Calculated properties

Ba3Al2Sb4 in Pnma was studied in HSEsol, where its unit cell volume (36 atoms) equals 1218 Å³. SrNbF6 in R-3m was studied in r²SCAN, where its volume of the conventional unit cell (hexagonal axes) equals 508.6 Å³, its number of atoms in the cell equals 24 and its volume per atom equals 21.19 Å³. Within MACE-MPA-0 (machine-learned potential), PtMnSb in I-4m2 (remark: not the ground state; doubtful) is found to have a unit cell volume (Z = 2) of 122.1 Å³. Within r²SCAN, Sr4Nb3O10 in I4/mmm is found to have a cell volume (34 atoms) of 467.5 Å³. Within SevenNet-0 (machine-learned potential), copper gallium ditelluride (CuGaTe2) in Fdd2 is found to have a volume of the conventional unit cell (32 atoms) of 898.5 Å³ and a volume per atom of 28.08 Å³. MoWO3 in R3c was studied in r²SCAN, where its unit cell volume (hexagonal axes) equals 317.5 Å³ and its number of formula units Z equals 6. TiTa5C6 in P-3m1 was studied in PBEsol, where its cell volume V equals 129.4 Å³ and its number of atoms in the cell equals 12. GdMgZn2 in Fm-3m was studied in r²SCAN, where its unit-cell volume (Z = 4) equals 318.1 Å³. Ca6HfO8 in Fm-3m was studied in SevenNet-0 (machine-learned potential), where its cell volume (60 atoms) equals 889.0 Å³. Within r²SCAN, LaAuSi in Cmcm is found to have a cell volume V (Z = 4) of 281.0 Å³ and a volume per atom of 23.41 Å³. UCu2Si2 in I4/mmm was studied in optB88-vdW, where its unit cell volume equals 158.7 Å³ and its number of atoms in the cell equals 10. Within r²SCAN, lead silicofluoride (PbSiF6) in R-3m is found to have a unit-cell volume (hexagonal axes, Z = 3) of 289.2 Å³ and a volume per atom of 12.05 Å³. Within optB88-vdW, Nb5Ge3 in I4/mcm is found to have a cell volume V of 538.6 Å³ and a number of atoms in the cell of 32. TlSc8Se3S9 in Pm was studied in r²SCAN, where its cell volume equals 481.9 Å³, its number of atoms in the cell equals 21 and its volume per atom equals 22.95 Å³. RhCuSn3 in I4mm was studied in PBEsol, where its unit cell volume (10 atoms) equals 193.7 Å³. cubic double perovskite Ba2ScTaO6 was studied in PBE, where its unit-cell volume (40 atoms) equals 569.6 Å³.